First-principles data

AM05 gives HgZn4Se4Te (Imm2) (remark: doubtful: it includes the strain energy of another functional's geometry) an energy of formation of -0.51 eV/atom.